Calculated properties

Ta<sub>3</sub>Mo<sub>2</sub>Fe (No. 123) / PBEsol+DMFT / Sommerfeld parameter γ: 16.680 mJ/(mol K²)
Hf<sub>2</sub>TaRu (No. 123), (110)-oriented surface, 4.5 Å film / PBEsol+DMFT / Sommerfeld parameter γ: 9.176 mJ/(mol K²)
AuNi2IO6 (R3), on the lattice of AgNi2IO6 / PBEsol+DMFT / Sommerfeld parameter γ: 23.86 mJ/(mol K²)
Fe<sub>6</sub>Al<sub>2</sub>GaB<sub>6</sub> (No. 12) / PBEsol+DMFT / Sommerfeld parameter γ: 80.33 mJ/(mol K²)